Computed values

ordered Zr₀.₇₅Ti₀.₂₅O₂ (#8) by DFT-HSE06 → average bond length from Ti to its 5 closest atoms 1.958 Å, average bond length from Zr to its 5 closest atoms 2.063 Å